Formula & Space group & Theory & Result \\
\hline
niobium molybdenum carbide (NbMo2C2) & R-3m & PET-OMAD-S (machine-learned potential) & unit cell volume (hexagonal axes, Z = 3) 176.7 Å³ \\
Ba2YGeTe5 & Cmc21 & r2SCAN+rVV10 & volume of the conventional unit cell 1286 Å³; number of formula units Z 4 \\
MgAgZn intermetallic & Imma & WC & cell volume 203.7 Å³; number of formula units Z 4; volume per atom 16.98 Å³ \\
In2 N1 P1 & P3m1 & PBEsol & unit cell volume 80.65 Å³; number of formula units Z 1 \\
SiSSe & Cc & PBE0 & unit cell volume (12 atoms) 295.3 Å³ \\
Bi1 Sb3 Se6 & P2_1/m & r2SCAN+rVV10 & cell volume V 568.2 Å³; number of formula units Z 2; volume per atom 28.41 Å³ \\
ZrRuP2 & C2/m & r2SCAN+rVV10 & unit cell volume (Z = 4) 250.6 Å³ \\
Pd6AuZn5 intermetallic & Immm & r2SCAN & unit cell volume (Z = 2) 344.2 Å³ \\
ReSTe & P63mc & PBE+D3(BJ) & unit cell volume 119.0 Å³; number of atoms in the cell 6 \\
Pd2PtNi5 intermetallic & P4/mmm & PBEsol & volume of the unit cell 97.22 Å³; number of atoms in the cell 8 \\
NaLi3HfS4 & P-43m & r2SCAN+D3(BJ) & unit cell volume (9 atoms) 212.7 Å³ \\
Cl5 Dy3 O6 Si2 & C2/m & r2SCAN+rVV10 & unit cell volume 1218 Å³; number of atoms in the cell 64; volume per atom 19.03 Å³ \\